{"compound": "tetragonal LiHgPS4", "space_group": "I-4", "method": "BEEF-vdW", "hole effective mass (harmonic mean over directions) [m_e]": 1.095}